{"formula": "Cl5CuK2", "sg": "No. 62", "xc": "r2SCAN+rVV10", "calculated density [g/cm^3]": 2.72, "E_hull (compound itself excluded from the hull) [meV/atom]": 26, "energy of cohesion [eV atom⁻¹]": 3.04}
{"formula": "BiCoGeO5", "sg": "No. 55", "xc": "r2SCAN+U+rVV10", "calculated density [g/cm^3]": 6.92, "E_hull (compound itself excluded from the hull) [meV/atom]": 174, "density of states at the Fermi level [per eV per atom]": 0.10}
{"formula": "MoSe3Y", "sg": "No. 2", "xc": "r2SCAN+rVV10", "calculated density [g/cm^3]": 6.12, "E_hull (compound itself excluded from the hull) [meV/atom]": 153, "energy of cohesion [eV atom⁻¹]": 4.97, "density of states at the Fermi level [per eV per atom]": 0.21}
{"formula": "ScMg2Si2", "sg": "P4/mbm", "xc": "r2SCAN", "calculated density [g/cm^3]": 2.63, "E_hull (compound itself excluded from the hull) [meV/atom]": 121, "energy of cohesion [eV atom⁻¹]": 3.71, "density of states at the Fermi level [per eV per atom]": 0.26}
{"formula": "amorphous W57Ti35Zn8", "xc": "r2SCAN", "remark": "a learned potential made the glass", "mass density (ρ) [g/cm^3]": 12.834, "average CN": 12.652, "average bond length [Å]": 2.879, "per-atom formation energy [eV atom⁻¹]": 0.227}
{"formula": "Pt2S4Se2Zr", "sg": "No. 156", "xc": "r2SCAN+rVV10", "calculated density [g/cm^3]": 6.785, "average nearest-neighbor distance [Å]": 2.480, "cell parameter a [Å]": 3.634, "cell length c [Å]": 16.43, "mean Zr-site bond distance (CN = 6) [Å]": 2.610}
{"formula": "As2Ga5P3", "sg": "No. 44", "xc": "r2SCAN", "calculated density [g/cm^3]": 4.630, "average nearest-neighbor distance [Å]": 2.376, "cell parameter a [Å]": 3.921, "lattice constant b [Å]": 19.58, "cell length c [Å]": 5.525, "mean Ga-site bond distance (CN = 4) [Å]": 2.398}
{"formula": "amorphous iron-boron-phosphorus (65 at.% Fe, 22 at.% B and 13 at.% P)", "xc": "r2SCAN", "remark": "a learned potential made the glass", "mass density (ρ) [g/cm^3]": 6.86}
{"formula": "MgRuSi", "sg": "No. 43", "xc": "r2SCAN", "calculated density [g/cm^3]": 6.11, "E_hull (compound itself excluded from the hull) [meV/atom]": 185, "energy of cohesion [eV atom⁻¹]": 4.56}
{"formula": "BaGa2Si4", "sg": "No. 36", "xc": "r2SCAN", "calculated density [g/cm^3]": 4.32, "E_hull (compound itself excluded from the hull) [meV/atom]": -2, "energy of cohesion [eV atom⁻¹]": 4.05, "density of states at the Fermi level [per eV per atom]": 0.06}
{"formula": "BiMg2MnO6", "sg": "No. 63", "xc": "r2SCAN+U", "calculated density [g/cm^3]": 5.20}
{"formula": "C4Nb3", "sg": "No. 71", "xc": "r2SCAN", "calculated density [g/cm^3]": 7.418, "average nearest-neighbor distance [Å]": 1.999, "cell parameter a [Å]": 2.953, "lattice constant b [Å]": 3.799, "cell length c [Å]": 13.04, "average distance from the C site to its first coordination shell [Å]": 2.053}
{"formula": "Cs2HgCd3Te5", "sg": "P-1", "xc": "r2SCAN", "calculated density [g/cm^3]": 5.35, "E_hull (compound itself excluded from the hull) [meV/atom]": 15, "energy of cohesion [eV atom⁻¹]": 2.24}
{"formula": "Au3Ge4PdY2", "sg": "No. 115", "xc": "r2SCAN", "calculated density [g/cm^3]": 9.90}
{"formula": "amorphous Ba15.1B14.2Al13.8O57", "xc": "r2SCAN+rVV10", "remark": "a learned potential made the glass", "mass density (ρ) [g/cm^3]": 3.886, "Young's modulus of elasticity [GPa]": 50.899, "mean cation coordination number": 4.961, "average bond length [Å]": 2.246, "per-atom formation energy [eV atom⁻¹]": -3.059}
{"formula": "O6SiZr2", "sg": "No. 14", "xc": "r2SCAN", "calculated density [g/cm^3]": 4.99, "E_hull (compound itself excluded from the hull) [meV/atom]": 76, "energy of cohesion [eV atom⁻¹]": 7.13}
{"formula": "Co4IrPt4", "sg": "No. 63", "xc": "r2SCAN", "calculated density [g/cm^3]": 16.47, "E_hull (compound itself excluded from the hull) [meV/atom]": 67, "energy of cohesion [eV atom⁻¹]": 5.47, "density of states at the Fermi level [per eV per atom]": 0.66}
{"formula": "monoclinic Ga2S3", "sg": "Cc", "xc": "r2SCAN+rVV10", "calculated density [g/cm^3]": 3.65, "E_hull (compound itself excluded from the hull) [meV/atom]": -36, "energy of cohesion [eV atom⁻¹]": 3.87, "experiment": "density = 3.65 g/cm³ (298 K), cohesive energy = 3.92 eV per atom (heats of formation)"}
{"formula": "Au2LaPt", "sg": "No. 15", "xc": "r2SCAN+rVV10", "calculated density [g/cm^3]": 14.20, "E_hull (compound itself excluded from the hull) [meV/atom]": 29, "energy of cohesion [eV atom⁻¹]": 5.32, "density of states at the Fermi level [per eV per atom]": 0.34}
{"formula": "Cu2Te2Tl", "sg": "No. 139", "xc": "r2SCAN+rVV10", "calculated density [g/cm^3]": 8.03, "E_hull (compound itself excluded from the hull) [meV/atom]": -26, "energy of cohesion [eV atom⁻¹]": 3.31, "density of states at the Fermi level [per eV per atom]": 0.33}
{"formula": "RbAg3HfS4", "sg": "P-43m", "xc": "r2SCAN+rVV10", "remark": "elastically unstable", "calculated density [g/cm^3]": 4.77}
{"formula": "Cu2Se3", "sg": "No. 164", "xc": "r2SCAN+rVV10", "calculated density [g/cm^3]": 6.02, "E_hull (compound itself excluded from the hull) [meV/atom]": 46, "energy of cohesion [eV atom⁻¹]": 3.39, "density of states at the Fermi level [per eV per atom]": 0.59}
{"formula": "FeGaNi2", "sg": "No. 225", "xc": "r2SCAN", "calculated density [g/cm^3]": 8.68}
{"formula": "Ca5MgO6", "sg": "No. 12", "xc": "r2SCAN", "calculated density [g/cm^3]": 3.40, "E_hull (compound itself excluded from the hull) [meV/atom]": 57, "energy of cohesion [eV atom⁻¹]": 5.55}